DFT results

Within HSE06+SOC, electrons in ZnSnAsP (space group R3m) is found to have a (S²σ/τ)_max at T = 300 K subject to abs(S) ≥ 100 μV/K of 1.1 ×10¹⁰ W/(m K² s).
Valence-band holes in Cu2CdSnTe3S (space group Cm, monoclinic) was studied in HSE06+SOC, where its highest power factor normalised by the relaxation time at 300 K equals 6.0 ×10¹⁰ W/(m K² s), its highest power factor normalised by the relaxation time at 600 K equals 23 ×10¹⁰ W/(m K² s) and its highest power factor normalised by the relaxation time at 900 K equals 44 ×10¹⁰ W/(m K² s).
N-type conduction in In2TeSe2 (space group I4_1md, tetragonal) was studied in HSE06+SOC, where its (S²σ/τ)_max at T = 300 K subject to abs(S) ≥ 100 μV/K equals 1.8 ×10¹⁰ W/(m K² s), its (S²σ/τ)_max at T = 600 K subject to abs(S) ≥ 100 μV/K equals 4.9 ×10¹⁰ W/(m K² s) and its (S²σ/τ)_max at T = 900 K subject to abs(S) ≥ 100 μV/K equals 20 ×10¹⁰ W/(m K² s).
Within HSE06+SOC, n-type conduction in Ca6TiO8 (space group Fm-3m, cubic) is found to have a highest power factor normalised by the relaxation time at 300 K of 14 ×10¹⁰ W/(m K² s), a highest power factor normalised by the relaxation time at 600 K of 29 ×10¹⁰ W/(m K² s) and a highest power factor normalised by the relaxation time at 900 K of 33 ×10¹⁰ W/(m K² s).
Valence-band holes in Mg2SeS (space group P-4m2, tetragonal) was studied in r2SCAN+SOC, where its highest power factor normalised by the relaxation time at 300 K equals 32 ×10¹⁰ W/(m K² s), its highest power factor normalised by the relaxation time at 600 K equals 63 ×10¹⁰ W/(m K² s) and its highest power factor normalised by the relaxation time at 900 K equals 79 ×10¹⁰ W/(m K² s).
Within r2SCAN+SOC, electrons in Sr2Ca2BiSbO (space group I4mm) (remark: The undoped crystal's own electrons and holes change the coefficient by 10 μV/K or more up to 10¹⁸ per cm³ at 900 K, and the second set's often at heavier doping and lower temperature too. Those values hang on the gap, and on giving electrons and holes the same relaxation time. r2SCAN usually makes a gap too narrow. HSE06 gives these bands a gap of 0.90 eV) is found to have a highest power factor normalised by the relaxation time at 300 K of 2.7 ×10¹⁰ W/(m K² s), a highest power factor normalised by the relaxation time at 600 K of 7.0 ×10¹⁰ W/(m K² s) and a highest power factor normalised by the relaxation time at 900 K of 16 ×10¹⁰ W/(m K² s).
Valence-band holes in PtS2 (space group R-3m, rhombohedral) was studied in r2SCAN+SOC (remark: The undoped crystal's own electrons and holes change the coefficient by 10 μV/K or more up to 10¹⁹ per cm³ at 900 K, and the second set's often at heavier doping and lower temperature too. Those values, of which some even have their sign reversed, hang on the gap, and on giving electrons and holes the same relaxation time. r2SCAN usually makes a gap too narrow. HSE06 gives these bands a gap of 1.55 eV), where its highest power factor normalised by the relaxation time at 300 K equals 23 ×10¹⁰ W/(m K² s), its highest power factor normalised by the relaxation time at 600 K equals 33 ×10¹⁰ W/(m K² s) and its highest power factor normalised by the relaxation time at 900 K equals 48 ×10¹⁰ W/(m K² s).
Holes in RbZnBe3F9 (space group P-6c2) was studied in HSE06+SOC (remark: The holes are so heavy that they may hop rather than move in bands, which the calculation assumes), where its highest power factor normalised by the relaxation time at 300 K equals 8.3 ×10¹⁰ W/(m K² s).
Within HSE06+SOC, valence-band holes in AgGaSiO4 (space group I-4, tetragonal) is found to have a highest power factor normalised by the relaxation time at 300 K of 22 ×10¹⁰ W/(m K² s), a highest power factor normalised by the relaxation time at 600 K of 26 ×10¹⁰ W/(m K² s) and a highest power factor normalised by the relaxation time at 900 K of 23 ×10¹⁰ W/(m K² s).
Electrons in TaPtGa (space group F-43m) was studied in HSE06+SOC, where its (S²σ/τ)_max at T = 600 K subject to abs(S) ≥ 100 μV/K equals 20 ×10¹⁰ W/(m K² s).
Valence-band holes in AlNbO4 (space group Pbcn, orthorhombic) was studied in HSE06+SOC, where its highest power factor normalised by the relaxation time at 300 K equals 13 ×10¹⁰ W/(m K² s), its highest power factor normalised by the relaxation time at 600 K equals 29 ×10¹⁰ W/(m K² s) and its highest power factor normalised by the relaxation time at 900 K equals 39 ×10¹⁰ W/(m K² s).
Within r2SCAN+SOC, valence-band holes in Cs2SiSe4 (space group C2/m, monoclinic) is found to have a highest power factor normalised by the relaxation time at 300 K of 11 ×10¹⁰ W/(m K² s), a highest power factor normalised by the relaxation time at 600 K of 15 ×10¹⁰ W/(m K² s) and a highest power factor normalised by the relaxation time at 900 K of 16 ×10¹⁰ W/(m K² s).
N-type conduction in Cd2(SO4)(OH)2 (space group C2/c, monoclinic) was studied in r2SCAN+SOC, where its highest power factor normalised by the relaxation time at 300 K equals 2.7 ×10¹⁰ W/(m K² s), its highest power factor normalised by the relaxation time at 600 K equals 7.6 ×10¹⁰ W/(m K² s) and its highest power factor normalised by the relaxation time at 900 K equals 14 ×10¹⁰ W/(m K² s).
Holes in Cs2LiPO4 (space group Cmc21) was studied in HSE06+SOC (remark: The holes are so heavy that they may hop rather than move in bands, which the calculation assumes), where its highest power factor normalised by the relaxation time at 300 K equals 10 ×10¹⁰ W/(m K² s), its highest power factor normalised by the relaxation time at 600 K equals 12 ×10¹⁰ W/(m K² s) and its highest power factor normalised by the relaxation time at 900 K equals 12 ×10¹⁰ W/(m K² s).
Electrons in BiCuZrS4 (space group Imma) was studied in r2SCAN+SOC (remark: The undoped crystal's own electrons and holes change the coefficient by 10 μV/K or more up to 10¹⁸ per cm³ at 600 K and up to 10¹⁹ at 900 K, and the second set's often at heavier doping and lower temperature too. Those values hang on the gap, and on giving electrons and holes the same relaxation time. r2SCAN usually makes a gap too narrow. HSE06 gives these bands a gap of 0.87 eV), where its (S²σ/τ)_max at T = 300 K subject to abs(S) ≥ 100 μV/K equals 2.8 ×10¹⁰ W/(m K² s).
Holes in Ba2SrTeO6 (space group R-3) was studied in HSE06+SOC, where its highest power factor normalised by the relaxation time at 300 K equals 25 ×10¹⁰ W/(m K² s), its highest power factor normalised by the relaxation time at 600 K equals 32 ×10¹⁰ W/(m K² s) and its highest power factor normalised by the relaxation time at 900 K equals 35 ×10¹⁰ W/(m K² s).
N-type conduction in Ti4SnO10 (space group P-1, triclinic) was studied in r2SCAN+SOC, where its highest power factor normalised by the relaxation time at 300 K equals 9.9 ×10¹⁰ W/(m K² s), its highest power factor normalised by the relaxation time at 600 K equals 23 ×10¹⁰ W/(m K² s) and its highest power factor normalised by the relaxation time at 900 K equals 31 ×10¹⁰ W/(m K² s).
Valence-band holes in hexagonal LaBr3 was studied in HSE06+SOC, where its highest power factor normalised by the relaxation time at 300 K equals 9.5 ×10¹⁰ W/(m K² s), its highest power factor normalised by the relaxation time at 600 K equals 20 ×10¹⁰ W/(m K² s) and its highest power factor normalised by the relaxation time at 900 K equals 25 ×10¹⁰ W/(m K² s).
Within HSE06+SOC, n-type conduction in Cd2Sn2AsP3 (space group C2, monoclinic) is found to have a highest power factor normalised by the relaxation time at 300 K of 1.1 ×10¹⁰ W/(m K² s), a highest power factor normalised by the relaxation time at 600 K of 2.8 ×10¹⁰ W/(m K² s) and a highest power factor normalised by the relaxation time at 900 K of 6.1 ×10¹⁰ W/(m K² s).
N-type conduction in SmOBr (space group P4/nmm, tetragonal) was studied in HSE06 hybrid DFT, where its (S²σ/τ)_max at T = 300 K subject to abs(S) ≥ 100 μV/K equals 3.5 ×10¹⁰ W/(m K² s).
Holes in YAsS (space group Pnma) was studied in HSE06+SOC, where its highest power factor normalised by the relaxation time at 300 K equals 7.3 ×10¹⁰ W/(m K² s), its highest power factor normalised by the relaxation time at 600 K equals 23 ×10¹⁰ W/(m K² s) and its highest power factor normalised by the relaxation time at 900 K equals 63 ×10¹⁰ W/(m K² s).
Electrons in BeSnAsP (space group Cc) was studied in r2SCAN+SOC (remark: The undoped crystal's own electrons and holes change the coefficient by 10 μV/K or more up to 10¹⁸ per cm³ at 900 K, and the second set's often at heavier doping and lower temperature too. Those values hang on the gap, and on giving electrons and holes the same relaxation time. r2SCAN usually makes a gap too narrow. HSE06 gives these bands a gap of 1.34 eV), where its (S²σ/τ)_max at T = 300 K subject to abs(S) ≥ 100 μV/K equals 7.1 ×10¹⁰ W/(m K² s) and its (S²σ/τ)_max at T = 600 K subject to abs(S) ≥ 100 μV/K equals 25 ×10¹⁰ W/(m K² s).
Within r2SCAN+SOC, electrons in BaLa2TiN4 (space group Cmcm) is found to have a highest power factor normalised by the relaxation time at 300 K of 9.8 ×10¹⁰ W/(m K² s), a highest power factor normalised by the relaxation time at 600 K of 27 ×10¹⁰ W/(m K² s) and a highest power factor normalised by the relaxation time at 900 K of 43 ×10¹⁰ W/(m K² s).
N-type conduction in Bi14O16(SeO4)5 (space group C2, monoclinic) was studied in HSE06 hybrid DFT, where its highest power factor normalised by the relaxation time at 300 K equals 3.9 ×10¹⁰ W/(m K² s), its highest power factor normalised by the relaxation time at 600 K equals 8.5 ×10¹⁰ W/(m K² s) and its highest power factor normalised by the relaxation time at 900 K equals 12 ×10¹⁰ W/(m K² s).
Within r2SCAN+SOC, electrons in TlGaSe2 (space group I4/mcm) (remark: The undoped crystal's own electrons and holes change the coefficient by 10 μV/K or more up to 10¹⁸ per cm³ at 600 K and up to 10¹⁹ at 900 K, and the second set's often at heavier doping and lower temperature too. Those values hang on the gap, and on giving electrons and holes the same relaxation time. r2SCAN usually makes a gap too narrow. HSE06 gives these bands a gap of 0.73 eV) is found to have a highest power factor normalised by the relaxation time at 300 K of 3.1 ×10¹⁰ W/(m K² s), a highest power factor normalised by the relaxation time at 600 K of 11 ×10¹⁰ W/(m K² s) and a highest power factor normalised by the relaxation time at 900 K of 21 ×10¹⁰ W/(m K² s).
Within HSE06+SOC, n-type conduction in SrZnO2 (space group P3_121, trigonal) is found to have a highest power factor normalised by the relaxation time at 300 K of 2.5 ×10¹⁰ W/(m K² s), a highest power factor normalised by the relaxation time at 600 K of 7.1 ×10¹⁰ W/(m K² s) and a highest power factor normalised by the relaxation time at 900 K of 13 ×10¹⁰ W/(m K² s).
Valence-band holes in BeGeAsP (space group Cc, monoclinic) was studied in r2SCAN+SOC (remark: The undoped crystal's own electrons and holes change the coefficient by 10 μV/K or more up to 10¹⁸ per cm³ at 900 K, and the second set's often at heavier doping and lower temperature too. Those values hang on the gap, and on giving electrons and holes the same relaxation time. r2SCAN usually makes a gap too narrow. HSE06 gives these bands a gap of 1.33 eV), where its (S²σ/τ)_max at T = 300 K subject to abs(S) ≥ 100 μV/K equals 7.9 ×10¹⁰ W/(m K² s) and its (S²σ/τ)_max at T = 600 K subject to abs(S) ≥ 100 μV/K equals 33 ×10¹⁰ W/(m K² s).
Valence-band holes in ZnBeSe2 (space group P-4m2, tetragonal) was studied in HSE06+SOC, where its (S²σ/τ)_max at T = 300 K subject to abs(S) ≥ 100 μV/K equals 6.3 ×10¹⁰ W/(m K² s) and its (S²σ/τ)_max at T = 600 K subject to abs(S) ≥ 100 μV/K equals 23 ×10¹⁰ W/(m K² s).
N-type conduction in BiZnInS4 (space group Imma, orthorhombic) was studied in r2SCAN+SOC (remark: The undoped crystal's own electrons and holes change the coefficient by 10 μV/K or more up to 10¹⁸ per cm³ at 900 K, and the second set's often at heavier doping and lower temperature too. Those values hang on the gap, and on giving electrons and holes the same relaxation time. r2SCAN usually makes a gap too narrow. HSE06 gives these bands a gap of 1.20 eV), where its (S²σ/τ)_max at T = 300 K subject to abs(S) ≥ 100 μV/K equals 2.1 ×10¹⁰ W/(m K² s), its (S²σ/τ)_max at T = 600 K subject to abs(S) ≥ 100 μV/K equals 6.6 ×10¹⁰ W/(m K² s) and its (S²σ/τ)_max at T = 900 K subject to abs(S) ≥ 100 μV/K equals 19 ×10¹⁰ W/(m K² s).
N-type conduction in ZnInAlTe3Se (space group P1, triclinic) was studied in r2SCAN+SOC, where its (S²σ/τ)_max at T = 300 K subject to abs(S) ≥ 100 μV/K equals 6.8 ×10¹⁰ W/(m K² s).
Electrons in rock-salt CsF (space group Fm-3m) was studied in r2SCAN+SOC, where its highest power factor normalised by the relaxation time at 300 K equals 12 ×10¹⁰ W/(m K² s), its highest power factor normalised by the relaxation time at 600 K equals 36 ×10¹⁰ W/(m K² s) and its highest power factor normalised by the relaxation time at 900 K equals 67 ×10¹⁰ W/(m K² s).
Within HSE06+SOC, valence-band holes in CdZnSe2 (space group P-4m2, tetragonal) is found to have a highest power factor normalised by the relaxation time at 300 K of 6.6 ×10¹⁰ W/(m K² s), a highest power factor normalised by the relaxation time at 600 K of 22 ×10¹⁰ W/(m K² s) and a highest power factor normalised by the relaxation time at 900 K of 47 ×10¹⁰ W/(m K² s).